Computed values

SrMnO2 (P21/c) was studied in r2SCAN+U, where its ΔHf equals -2.47 eV/atom.